Within DFT (r2SCAN), Cd2ZnTe3 (space group I-4m2) is found to have a unit-cell volume of 391.7 Å³, a number of atoms in the cell of 12 and a volume per atom of 32.64 Å³.